r²SCAN+rVV10 gives amorphous zinc gallium hafnium oxide (Ga/(Zn+Ga+Hf) = 0.38, Hf/(Zn+Ga+Hf) = 0.09) (remark: a learned potential made the glass) a vibrational entropy at 300 K of 2.61 k_B per atom and a zero-point energy of 63.9 meV/atom.
r²SCAN+rVV10 gives amorphous Si62Al20B12P6 oxide (remark: a learned potential made the glass) a vibrational entropy at 300 K of 1.70 k_B per atom and a zero-point energy of 105 meV/atom.
r²SCAN+rVV10 predicts that amorphous Sn50Ge28W17Al5 oxide (remark: a learned potential made the glass) has a vibrational entropy at 300 K of 2.36 k_B per atom and a zero-point energy of 73.9 meV/atom.
r²SCAN+rVV10 predicts that amorphous niobium tantalum oxide (Nb0.63Ta0.37O2.5) (remark: a learned potential made the glass) has a vibrational entropy at 300 K of 2.43 k_B per atom and a zero-point energy of 71.4 meV/atom.
r²SCAN+rVV10 predicts that amorphous Ga–Ge–Te–Se (30 at.% Ga, 10 at.% Ge, 44 at.% Te and 16 at.% Se) (remark: a learned potential made the glass) has a vibrational entropy at 300 K of 5.14 k_B per atom and a zero-point energy of 23.7 meV/atom.
r²SCAN+rVV10 predicts that amorphous Si85Ge15 oxide (remark: a learned potential made the glass; the cells have voids) has a vibrational entropy at 300 K of 1.76 k_B per atom and a zero-point energy of 101 meV/atom.
r²SCAN+rVV10 predicts that amorphous Si0.85N0.15:H (20 at.% H, density 2.341 g/cm³) (remark: a learned potential made the glass) has a vibrational entropy at 300 K of 1.88 k_B per atom and a zero-point energy of 101 meV/atom.
r²SCAN+rVV10 predicts that amorphous boron silicon oxide (Si/(B+Si) = 0.47) (remark: a learned potential made the glass) has a vibrational entropy at 300 K of 1.67 k_B per atom and a zero-point energy of 118 meV/atom.
r²SCAN+rVV10 gives amorphous La50Nb50 oxide (remark: a learned potential made the glass) a vibrational entropy at 300 K of 2.71 k_B per atom and a zero-point energy of 62.9 meV/atom.
r²SCAN+rVV10 predicts that amorphous lanthanum titanium oxide (Ti/(La+Ti) = 0.26) (remark: a learned potential made the glass) has a vibrational entropy at 300 K of 2.90 k_B per atom and a zero-point energy of 56.1 meV/atom.
r²SCAN+rVV10 gives amorphous Ga–Ge–Si–Se (28 at.% Ga, 8 at.% Ge, 20 at.% Si and 44 at.% Se) (remark: a learned potential made the glass) a vibrational entropy at 300 K of 4.13 k_B per atom and a zero-point energy of 34.6 meV/atom.
r²SCAN+rVV10 gives amorphous P–Te–Se (9 at.% P, 40 at.% Te and 51 at.% Se) (remark: a learned potential made the glass) a vibrational entropy at 300 K of 5.47 k_B per atom and a zero-point energy of 23.6 meV/atom.
r²SCAN+rVV10 gives amorphous Sn60Ga21Al19 oxide (remark: a learned potential made the glass) a vibrational entropy at 300 K of 2.18 k_B per atom and a zero-point energy of 73.4 meV/atom.
r²SCAN+rVV10 gives amorphous titanium tellurium oxide (Ti0.51Te0.49O2) (remark: a learned potential made the glass) a vibrational entropy at 300 K of 2.48 k_B per atom and a zero-point energy of 68.4 meV/atom.
r²SCAN+rVV10 gives amorphous titanium lead oxide (Pb/(Ti+Pb) = 0.08) (remark: a learned potential made the glass) a vibrational entropy at 300 K of 2.16 k_B per atom and a zero-point energy of 72.9 meV/atom.
r²SCAN+rVV10 predicts that amorphous Si0.5C0.5:H (24 at.% H, density 2.109 g/cm³) (remark: a learned potential made the glass) has a vibrational entropy at 300 K of 1.114 k_B per atom and a zero-point energy of 136 meV/atom.
r²SCAN gives amorphous Fe–Nb–B (72 at.% Fe, 16 at.% Nb and 12 at.% B) (remark: a learned potential made the glass) a vibrational entropy at 300 K of 3.31 k_B per atom and a zero-point energy of 42.7 meV/atom.
r²SCAN predicts that amorphous Fe–Co–Ta–Mo (57 at.% Fe, 21 at.% Co, 12 at.% Ta and 10 at.% Mo) (remark: a learned potential made the glass) has a vibrational entropy at 300 K of 3.79 k_B per atom and a zero-point energy of 34.2 meV/atom.
r²SCAN+rVV10 gives amorphous As–Sb–Te–Se (24 at.% As, 24 at.% Sb, 29 at.% Te and 23 at.% Se) (remark: a learned potential made the glass) a vibrational entropy at 300 K of 5.54 k_B per atom and a zero-point energy of 21.1 meV/atom.
r²SCAN+rVV10 predicts that amorphous silicon yttrium oxide (Y/(Si+Y) = 0.1) (remark: a learned potential made the glass; the cells have voids) has a vibrational entropy at 300 K of 1.78 k_B per atom and a zero-point energy of 101 meV/atom.
r²SCAN+rVV10 predicts that amorphous SiYMgON (32.1 at.% Si, 5.6 at.% Y, 2.4 at.% Mg, 30 at.% O and 30 at.% N) (remark: a learned potential made the glass) has a vibrational entropy at 300 K of 1.58 k_B per atom and a zero-point energy of 101 meV/atom.
r²SCAN+rVV10 gives amorphous silicon aluminum magnesium oxide (Al/(Si+Al+Mg) = 0.34, Mg/(Si+Al+Mg) = 0.11) (remark: a learned potential made the glass) a vibrational entropy at 300 K of 1.71 k_B per atom and a zero-point energy of 97.7 meV/atom.
r²SCAN+rVV10 gives amorphous indium germanium oxide (Ge/(In+Ge) = 0.3) (remark: a learned potential made the glass) a vibrational entropy at 300 K of 2.51 k_B per atom and a zero-point energy of 66.6 meV/atom.
r²SCAN+rVV10 gives amorphous C:H (25 at.% H, density 2.478 g/cm³) (remark: a learned potential made the glass) a vibrational entropy at 300 K of 0.473 k_B per atom and a zero-point energy of 209 meV/atom.